DFT results

Crystal, Space group, Theory, Result
Ag2Cu2O3, "I41/amd, No. 141", r²SCAN, vibrational free energy (50 K) 51 meV/atom; vibrational free energy (100 K) 48 meV/atom; vibrational free energy (200 K) 32 meV/atom; vibrational free energy (298 K) 8 meV/atom; vibrational free energy (600 K) -105 meV/atom; vibrational free energy (1000 K) -312 meV/atom
AgSc5S8, "F-43m, No. 216", r²SCAN, vibrational free energy (50 K) 40 meV/atom; vibrational free energy (100 K) 37 meV/atom; vibrational free energy (200 K) 22 meV/atom; vibrational free energy (298 K) -2 meV/atom; vibrational free energy (600 K) -119 meV/atom; vibrational free energy (1000 K) -333 meV/atom
europium aluminium borate, "C2, No. 5", r²SCAN, vibrational free energy (50 K) 107 meV/atom; vibrational free energy (100 K) 107 meV/atom; vibrational free energy (200 K) 102 meV/atom; vibrational free energy (298 K) 92 meV/atom; vibrational free energy (600 K) 34 meV/atom; vibrational free energy (1000 K) -93 meV/atom
Ni7Si, "Fm-3m, No. 225", r²SCAN, vibrational free energy (50 K) 41 meV/atom; vibrational free energy (100 K) 39 meV/atom; vibrational free energy (200 K) 27 meV/atom; vibrational free energy (298 K) 5 meV/atom; vibrational free energy (600 K) -105 meV/atom; vibrational free energy (1000 K) -309 meV/atom
CdZnSe2, P-4m2, r²SCAN+rVV10, vibrational free energy (50 K) 25 meV/atom; vibrational free energy (100 K) 19 meV/atom; vibrational free energy (200 K) -6 meV/atom; vibrational free energy (298 K) -42 meV/atom; vibrational free energy (600 K) -195 meV/atom; vibrational free energy (1000 K) -458 meV/atom
Ba2HfMoO6, "I4/mmm, No. 139", r²SCAN+U, vibrational free energy (50 K) 54 meV/atom; vibrational free energy (100 K) 52 meV/atom; vibrational free energy (200 K) 40 meV/atom; vibrational free energy (298 K) 19 meV/atom; vibrational free energy (600 K) -83 meV/atom; vibrational free energy (1000 K) -274 meV/atom
MgZnSe2, Cm, r²SCAN+rVV10, vibrational free energy (50 K) 32 meV/atom; vibrational free energy (100 K) 27 meV/atom; vibrational free energy (200 K) 8 meV/atom; vibrational free energy (298 K) -23 meV/atom; vibrational free energy (600 K) -159 meV/atom; vibrational free energy (1000 K) -398 meV/atom
EuZn2Ge2, "P4/nmm, No. 129", r²SCAN, vibrational free energy (50 K) 23 meV/atom; vibrational free energy (100 K) 18 meV/atom; vibrational free energy (200 K) -7 meV/atom; vibrational free energy (298 K) -43 meV/atom; vibrational free energy (600 K) -197 meV/atom; vibrational free energy (1000 K) -461 meV/atom
Sr2AlWO6, "I4/mmm, No. 139", r²SCAN+U, vibrational free energy (50 K) 64 meV/atom; vibrational free energy (100 K) 62 meV/atom; vibrational free energy (200 K) 52 meV/atom; vibrational free energy (298 K) 34 meV/atom; vibrational free energy (600 K) -56 meV/atom; vibrational free energy (1000 K) -233 meV/atom
Mg2FeAsO6, "R3, No. 146", r²SCAN+U, vibrational free energy (50 K) 76 meV/atom; vibrational free energy (100 K) 75 meV/atom; vibrational free energy (200 K) 70 meV/atom; vibrational free energy (298 K) 59 meV/atom; vibrational free energy (600 K) -11 meV/atom; vibrational free energy (1000 K) -158 meV/atom
BaMgSe2, "Pnma, No. 62", r²SCAN+rVV10, vibrational free energy (50 K) 25 meV/atom; vibrational free energy (100 K) 19 meV/atom; vibrational free energy (200 K) -5 meV/atom; vibrational free energy (298 K) -40 meV/atom; vibrational free energy (600 K) -192 meV/atom; vibrational free energy (1000 K) -453 meV/atom
Pb2HgCrO6, "P-1, No. 2", r²SCAN+rVV10, vibrational free energy (50 K) 57 meV/atom; vibrational free energy (100 K) 52 meV/atom; vibrational free energy (200 K) 34 meV/atom; vibrational free energy (298 K) 8 meV/atom; vibrational free energy (600 K) -110 meV/atom; vibrational free energy (1000 K) -323 meV/atom
Ca2MnO3, "Immm, No. 71", r²SCAN+U, vibrational free energy (50 K) 53 meV/atom; vibrational free energy (100 K) 51 meV/atom; vibrational free energy (200 K) 42 meV/atom; vibrational free energy (298 K) 24 meV/atom; vibrational free energy (600 K) -71 meV/atom; vibrational free energy (1000 K) -254 meV/atom
MgMn3Se4, Pmn21, r²SCAN+rVV10, vibrational free energy (50 K) 29 meV/atom; vibrational free energy (100 K) 24 meV/atom; vibrational free energy (200 K) 2 meV/atom; vibrational free energy (298 K) -31 meV/atom; vibrational free energy (600 K) -174 meV/atom; vibrational free energy (1000 K) -423 meV/atom
La(SO4)Cl, "P21/c, No. 14", r²SCAN, vibrational free energy (50 K) 79 meV/atom; vibrational free energy (100 K) 76 meV/atom; vibrational free energy (200 K) 64 meV/atom; vibrational free energy (298 K) 45 meV/atom; vibrational free energy (600 K) -48 meV/atom; vibrational free energy (1000 K) -224 meV/atom
MnP-type MoAs, Pnma, r²SCAN, vibrational free energy (50 K) 36 meV/atom; vibrational free energy (100 K) 33 meV/atom; vibrational free energy (200 K) 18 meV/atom; vibrational free energy (298 K) -8 meV/atom; vibrational free energy (600 K) -128 meV/atom; vibrational free energy (1000 K) -348 meV/atom
TlAlS2, C2/c, r²SCAN+rVV10, vibrational free energy (50 K) 37 meV/atom; vibrational free energy (100 K) 31 meV/atom; vibrational free energy (200 K) 7 meV/atom; vibrational free energy (298 K) -25 meV/atom; vibrational free energy (600 K) -167 meV/atom; vibrational free energy (1000 K) -413 meV/atom
Se2S, "P21, No. 4", r²SCAN+rVV10, vibrational free energy (50 K) 29 meV/atom; vibrational free energy (100 K) 23 meV/atom; vibrational free energy (298 K) -35 meV/atom; vibrational free energy (600 K) -183 meV/atom; vibrational free energy (1000 K) -439 meV/atom
TlSr2NbO6, "P21/c, No. 14", r²SCAN, vibrational free energy (50 K) 52 meV/atom; vibrational free energy (100 K) 50 meV/atom; vibrational free energy (200 K) 37 meV/atom; vibrational free energy (298 K) 16 meV/atom; vibrational free energy (600 K) -89 meV/atom; vibrational free energy (1000 K) -285 meV/atom
In2HfSe3, "P21/m, No. 11", r²SCAN+rVV10, vibrational free energy (50 K) 18 meV/atom; vibrational free energy (100 K) 9 meV/atom; vibrational free energy (200 K) -22 meV/atom; vibrational free energy (298 K) -65 meV/atom; vibrational free energy (600 K) -241 meV/atom; vibrational free energy (1000 K) -534 meV/atom
PbCuP2O7, P21/c, r²SCAN, vibrational free energy (50 K) 85 meV/atom; vibrational free energy (100 K) 83 meV/atom; vibrational free energy (200 K) 73 meV/atom; vibrational free energy (298 K) 56 meV/atom; vibrational free energy (600 K) -28 meV/atom; vibrational free energy (1000 K) -191 meV/atom
SrPtIn2, "Cmcm, No. 63", r²SCAN, vibrational free energy (50 K) 18 meV/atom; vibrational free energy (100 K) 11 meV/atom; vibrational free energy (200 K) -18 meV/atom; vibrational free energy (298 K) -59 meV/atom; vibrational free energy (600 K) -229 meV/atom; vibrational free energy (1000 K) -514 meV/atom
yttrium selenide fluoride, "P21/m, No. 11", r²SCAN, vibrational free energy (50 K) 35 meV/atom; vibrational free energy (100 K) 31 meV/atom; vibrational free energy (200 K) 13 meV/atom; vibrational free energy (298 K) -15 meV/atom; vibrational free energy (600 K) -144 meV/atom; vibrational free energy (1000 K) -375 meV/atom